Computed values

Crystal; Symmetry; Method; Result; lab value
YV2Co10; Immm; r²SCAN with spin–orbit coupling; "magnetocrystalline anisotropy constant 0.77 MJ/m³; magnetic anisotropy energy (MAE) 0.078 meV per magnetic atom; μ₀H_a 1.8 T; magnetic hardness parameter κ 0.91; theoretical limit of the magnetic energy product (BH)_max 234 kJ/m³; spin magnetization μ₀M 1.08 T"; YV2Co10 (ThMn12 type, I4/mmm): saturation moment per atom = 0.54 μB (average per 3d transition metal atom)
Pd12Pt3Al; P4/mmm; r²SCAN with spin–orbit coupling; "magnetocrystalline anisotropy constant -0.19 MJ/m³; spin magnetization μ₀M 0.09 T"; -
La2Co4GaAl; P-3m1; r²SCAN with spin–orbit coupling; "magnetocrystalline anisotropy constant -1.24 MJ/m³; magnetic anisotropy energy (MAE) -0.30 meV per magnetic atom; spin magnetization μ₀M 0.45 T"; -
FeIr5; Amm2; r²SCAN with spin–orbit coupling; "magnetocrystalline anisotropy constant 4.58 MJ/m³; magnetic anisotropy energy (MAE) 2.4 meV per magnetic atom; μ₀H_a 27 T; magnetic hardness parameter κ 5.60; theoretical limit of the magnetic energy product (BH)_max 36 kJ/m³; spin magnetization μ₀M 0.43 T"; -
NiRh4Al3; P4/mmm; r²SCAN with spin–orbit coupling; "magnetocrystalline anisotropy constant 0.21 MJ/m³; magnetic anisotropy energy (MAE) 0.14 meV per magnetic atom; μ₀H_a 2.6 T; magnetic hardness parameter κ 2.48; theoretical limit of the magnetic energy product (BH)_max 9 kJ/m³; spin magnetization μ₀M 0.21 T"; -
CoRh2Pt; P4/mmm; r²SCAN with spin–orbit coupling; "magnetocrystalline anisotropy constant 0.96 MJ/m³; magnetic anisotropy energy (MAE) 0.33 meV per magnetic atom; μ₀H_a 3.2 T; magnetic hardness parameter κ 1.47; theoretical limit of the magnetic energy product (BH)_max 111 kJ/m³; spin magnetization μ₀M 0.75 T"; -
CaCoAuP; P4/nmm; r²SCAN with spin–orbit coupling; "magnetocrystalline anisotropy constant -0.22 MJ/m³; magnetic anisotropy energy (MAE) -0.10 meV per magnetic atom"; -
Ti2Co12P7; P-6; r²SCAN with spin–orbit coupling; "magnetocrystalline anisotropy constant 0.27 MJ/m³; magnetic anisotropy energy (MAE) 0.13 meV per magnetic atom; μ₀H_a 1.8 T; magnetic hardness parameter κ 1.57; theoretical limit of the magnetic energy product (BH)_max 28 kJ/m³; spin magnetization μ₀M 0.37 T"; -
VMo3Cr4; Pmmm; r²SCAN with spin–orbit coupling; "magnetocrystalline anisotropy constant 0.035 MJ/m³; magnetic anisotropy energy (MAE) 0.0047 meV per magnetic atom; spin magnetization μ₀M 0.11 T"; -
V2AuN; R-3m; r²SCAN with spin–orbit coupling; "magnetocrystalline anisotropy constant 1.18 MJ/m³; magnetic anisotropy energy (MAE) 0.18 meV per magnetic atom"; -
GeV4Se4S4; F-43m; r²SCAN with spin–orbit coupling; "magnetocrystalline anisotropy constant -0.38 MJ/m³; magnetic anisotropy energy (MAE) -0.15 meV per magnetic atom; spin magnetization μ₀M 0.34 T"; -
Li4CoSiO6; C2; r²SCAN with spin–orbit coupling; "magnetocrystalline anisotropy constant 0.41 MJ/m³; magnetic anisotropy energy (MAE) 0.24 meV per magnetic atom; spin magnetization μ₀M 0.13 T"; -
TaFe2Ru; P4mm; r²SCAN with spin–orbit coupling; "magnetocrystalline anisotropy constant -1.69 MJ/m³; magnetic anisotropy energy (MAE) -0.29 meV per magnetic atom; spin magnetization μ₀M 1.05 T"; -
CrHfF6; I4/mmm; r²SCAN with spin–orbit coupling; "magnetocrystalline anisotropy constant 0.71 MJ/m³; magnetic anisotropy energy (MAE) 0.62 meV per magnetic atom"; -
Ta3Mn4Ga; P4/mmm; r²SCAN with spin–orbit coupling; "magnetocrystalline anisotropy constant -3.84 MJ/m³; magnetic anisotropy energy (MAE) -1.4 meV per magnetic atom; spin magnetization μ₀M 0.58 T"; -
V3Mo2Cr2; C2/m; r²SCAN with spin–orbit coupling; "magnetocrystalline anisotropy constant 0.53 MJ/m³; magnetic anisotropy energy (MAE) 0.063 meV per magnetic atom"; -
RbMnSbCl6; P312; r²SCAN with spin–orbit coupling; "magnetocrystalline anisotropy constant 0.0052 MJ/m³; magnetic anisotropy energy (MAE) 0.0091 meV per magnetic atom"; -